DFT results

| crystal | symmetry | theory | calculated E_gap [eV] |
|---|---|---|---|
| NaOH | P2₁/c | r2SCAN+rVV10 | 4.52 |